Zn3Cd2S2Se3 (R3m, rhombohedral)
functional: SOGGA
unit cell volume (hexagonal axes): 691.5 Å³
number of formula units Z: 3
volume per atom: 23.05 Å³

Cd4Se3Te (Cm, monoclinic)
functional: DFT (PBEsol)
unit cell volume (16 atoms): 467.6 Å³
volume per atom: 29.22 Å³